DFT results

[DFT (r2SCAN)] MnNi2Pd9 (P4/mmm, tetragonal): energy above hull = 39 meV/atom, cohesive energy = 4.22 eV/atom, states at Fermi level = 1.07 per eV per atom, unenhanced Sommerfeld coefficient = 30.1 mJ/(mol K²), density = 10.95 g/cm³
[PBEsol+DMFT] TiNb2Mn3 (P4/mmm, tetragonal): electronic heat capacity coefficient γ = 20.346 mJ/(mol K²)
[PBEsol+DMFT] RuPtGe2Si2 (R-3m): electronic heat capacity coefficient γ = 6.348 mJ/(mol K²)
[r2SCAN+rVV10] americium(III) oxybromide (AmOBr) (P4/nmm, tetragonal): vibrational entropy (50 K) = 15.3 J/(mol K), vibrational entropy (100 K) = 40.5 J/(mol K), vibrational entropy (200 K) = 78.0 J/(mol K), vibrational entropy (298 K) = 104.1 J/(mol K), vibrational entropy (600 K) = 153.6 J/(mol K), vibrational entropy (1000 K) = 191.4 J/(mol K)
[DFT (r2SCAN)] Co2Pt3Cu (P4/mmm, tetragonal): energy above hull = 1 meV/atom, cohesive energy = 5.22 eV/atom, states at Fermi level = 0.66 per eV per atom, unenhanced Sommerfeld coefficient = 9.42 mJ/(mol K²), density = 15.86 g/cm³, formation energy with spin-orbit coupling = -0.145 eV/atom
[r2SCAN+rVV10] glassy Si50S50 (remark: a learned potential made the glass): vibrational entropy at 300 K = 2.89 k_B per atom, zero-point energy = 55.9 meV/atom
[r2SCAN+rVV10] CuSnSbTe3 (P21/m, monoclinic): energy above hull = 57 meV/atom, cohesive energy = 3.10 eV/atom, states at Fermi level = 0.26 per eV per atom, unenhanced Sommerfeld coefficient = 3.60 mJ/(mol K²), density = 6.44 g/cm³, formation energy with spin-orbit coupling = -0.103 eV/atom
[DFT (r2SCAN)] SrInGa2 (Pnma, orthorhombic): energy above hull = 30 meV/atom, cohesive energy = 2.97 eV/atom, states at Fermi level = 0.32 per eV per atom, unenhanced Sommerfeld coefficient = 2.96 mJ/(mol K²), density = 5.69 g/cm³